DFT results

compound	symmetry	theory	result
rhombohedral Ca2La2TeSe3	R-3m	r2SCAN+rVV10	cell volume (hexagonal axes) 1365 Å³; number of atoms in the cell 48
CrTe2	P63mc	r2SCAN+rVV10	cell volume V (Z = 2) 158.1 Å³
rhombohedral In4AlN2Sb3	R3m	HSE12s	volume of the unit cell (hexagonal axes) 746.2 Å³; number of formula units Z 3; volume per atom 24.87 Å³
trigonal InGaAlP3	P3m1	GFN1-xTB (tight binding)	volume of the conventional unit cell 138.6 Å³; number of formula units Z 1
rhombohedral Rh3Co2	R-3m	r2SCAN	volume of the conventional unit cell (hexagonal axes, 15 atoms) 192.6 Å³
tetragonal MgZn4Se5	I-4	SevenNet-l3i5 (machine-learned potential)	unit cell volume 486.1 Å³; number of atoms in the cell 20; volume per atom 24.30 Å³
ZrPd3Al2	P4/mmm	r2SCAN	volume of the conventional unit cell 92.76 Å³; number of formula units Z 1
hexagonal MoC	P6_3/mmc	HSE06	cell volume V (Z = 2) 46.88 Å³; volume per atom 11.72 Å³
Bi9AuNb4W4O36	Pm	r2SCAN	unit cell volume 736.0 Å³; number of formula units Z 1
tetragonal Ta3W2Al5	P4/mmm	WC	volume of the conventional unit cell 159.8 Å³; number of atoms in the cell 10; volume per atom 15.98 Å³
Zn4Pt2GaSi	P-6m2	HISS	cell volume V (8 atoms) 122.1 Å³; volume per atom 15.26 Å³
orthorhombic U(PO4)F2	Pmmn	r2SCAN+rVV10	volume of the unit cell (16 atoms) 270.7 Å³; volume per atom 16.92 Å³
monoclinic KNa2TlCl4	P2/m	HSE03	unit cell volume 221.3 Å³; number of atoms in the cell 8
In2GaAlAsP3	Cm	PBEsol	unit cell volume (16 atoms) 373.0 Å³; volume per atom 23.32 Å³
triclinic MgCu2SiS2TeSe	P1	optB88-vdW	conventional cell volume (8 atoms) 180.3 Å³
trigonal PdInSn2	P-3m1	PET-OMat-S (machine-learned potential)	unit-cell volume 99.64 Å³; number of formula units Z 1
OsSiTe	P2/m	r2SCAN	unit cell volume 115.0 Å³; number of formula units Z 2; volume per atom 19.17 Å³
elpasolite-type Cs2AgInF6	-	PBE	unit cell volume 786.0 Å³; number of formula units Z 4
tetragonal VRuCoGa	P4mm	PBEsol	conventional cell volume (Z = 1) 49.66 Å³
rhombohedral BaSrPI	R3m	PBEsol	cell volume V (hexagonal axes) 435.0 Å³; number of formula units Z 3
triclinic Na2Ca6Mg3MnIr4O24	P-1	r2SCAN	unit-cell volume (40 atoms) 448.4 Å³; volume per atom 11.21 Å³
monoclinic CrGaNbVO8	Cm	HSE06	volume of the conventional unit cell 289.8 Å³; number of atoms in the cell 24
monoclinic Cu2ZnSiS3Se	Cm	PBEsol	unit cell volume (16 atoms) 292.5 Å³; volume per atom 18.28 Å³
CsRh4Ga2Ge2	I4/mmm	r2SCAN+rVV10	conventional cell volume (Z = 2) 351.0 Å³
rhombohedral Ru6GeSi	R-3m	LDA	volume of the unit cell (hexagonal axes, 24 atoms) 319.1 Å³; volume per atom 13.29 Å³
tetragonal YScTe	P4/nmm	LDA	volume of the conventional unit cell 139.7 Å³; number of atoms in the cell 6
TaNb2AsP2	Imm2	r2SCAN	volume of the unit cell (24 atoms) 394.3 Å³; volume per atom 16.43 Å³
Li2PbSiSe3S	Cm	r2SCAN	unit cell volume 367.0 Å³; number of atoms in the cell 16
SrZrO3	Pnma	LDA	unit-cell volume 268.1 Å³; number of formula units Z 4
orthorhombic SrPbGeSe4	Ama2	r2SCAN+rVV10	unit cell volume 794.0 Å³; number of formula units Z 4
tetragonal Mg2ZnP2	I4/mmm	r2SCAN+D3(BJ)	volume of the unit cell 205.6 Å³; number of atoms in the cell 10
orthorhombic RhNiAg2Al4	Imm2	r2SCAN	unit-cell volume (32 atoms) 455.6 Å³